* triclinic C8H12NNaO10 in P-1, #2: r2SCAN+rVV10 stiffness coefficient c24 -0.4 GPa, stiffness coefficient c25 0.3 GPa, stiffness coefficient c26 -3.9 GPa, stiffness coefficient c34 5.3 GPa, stiffness coefficient c35 -0.3 GPa, stiffness coefficient c36 -0.9 GPa
* orthorhombic CoIr2Mo in Cmcm, #63: DFT (r2SCAN) main component V_zz of the EFG tensor at Mo -2.88 ×10²¹ V/m², magnitude of C_Q(Mo) 1.53 MHz, maximum molybdenum nuclear quadrupole resonance (NQR) frequency 0.449 MHz, main component V_zz of the EFG tensor at Co -1.78 ×10²¹ V/m², Co-site field-gradient asymmetry parameter 0.51
* tetragonal BCo in I41/amd, #141: DFT (r2SCAN) (remark: metallic, and in good metals electrons carry most of the heat) κ_el at 300 K from the Wiedemann–Franz relation 15 W m-1 K-1, B/G ratio 1.90, longitudinal acoustic velocity 8.35 km s⁻¹, shear wave velocity 4.64 km s⁻¹, mean sound velocity v_m 5.17 km s⁻¹, Debye temperature 780 K, minimum phonon thermal conductivity 2.5 W m-1 K-1 [measured: BCo (Pnma): Debye temperature 696 K (calorimetric, low-temperature specific heat)]
* (0 0 1) monoclinic GeNi2Si surface in P21/m, #11, ISPIN = 1: r2SCAN+rVV10 E_surf 1.7 J/m²
* hexagonal AgAl3CuNiZr3 in P-6, #174: AM05 (remark: doubtful: it includes the strain energy of another functional's geometry) heat of formation -0.5 eV per atom
* monoclinic As3SnZn2 in Cc, #9: r2SCAN+rVV10 density of states within about 0.4 eV of the Fermi energy 0.379 states/eV per atom
* monoclinic MnVOF5·4H2O in P21, #4: r2SCAN+U+rVV10 density 2.64 g/cm3, E_hull (compound itself excluded from the hull) 7 meV atom⁻¹
* Nb2Se3(10-1) [P21/m] deposited on Si2CN4(100) [Aea2]: r2SCAN+rVV10 with HSE06 band edges (remark: this method failed a lab check: a barrier's change between two metals on one substrate) electron Schottky barrier 3.69 eV, hole Schottky barrier 2.08 eV
* monoclinic CuFeO7V2 in C2, #5: r2SCAN + spin-orbit coupling anisotropy energy E_ani 0.051 meV per magnetic atom
* rhombohedral I6Na2PuTl in R3, #146: r2SCAN+U on-site magnetic moment m_Pu 4.93 Bohr magnetons
* MgV4O10 in P-1: r2SCAN+U shifted to the HSE06 gap absorption threshold for vertical transitions at α = 1 μm⁻¹ 3.26 eV, theoretical excess of the optical onset over the energy gap 0.18 eV, absorption threshold for vertical transitions at α = 10 μm⁻¹ 3.49 eV, α_dir(589 nm) 0.00 per μm, ideal PCE at 0.5 μm absorber thickness (direct transitions only) 2.3 %
* non-crystalline Al0.55Si0.26P0.19Ox: r2SCAN+rVV10 (remark: a learned potential made the glass) harmonic c_V at 100 K 0.253 J/(g K), harmonic c_V at 150 K 0.413 J/(g K), harmonic c_V at 200 K 0.549 J/(g K), harmonic c_V at 250 K 0.663 J/(g K), harmonic c_V at 300 K 0.756 J/(g K), harmonic c_V at 400 K 0.893 J/(g K)
* orthorhombic BrIn5S5 in Pmn21, #31: HSE06 + spin-orbit coupling intrinsic Seebeck coefficient along the a axis at 900 K -365 uV/K, Seebeck coefficient along b at zero doping and T = 900 K -618 uV/K, thermopower S (undoped, c direction, 900 K) 235 uV/K
* orthorhombic B4Mg in Pnma, #62, chromium substituting for magnesium (Cr_Mg), 1 out of 8: mBJ theoretical electronic gap between occupied and empty levels 0.000 eV
* orthorhombic C5H9N3 in P212121, #19: hybrid DFT (HSE06) theoretical E_g^dir 5.21 eV, theoretical E_gap with SO coupling 5.11 eV
* rhombohedral Br6CaCs2V in R-3m, #166: hybrid DFT (HSE06) max abs(m) in V atomic spheres 2.59 Bohr magnetons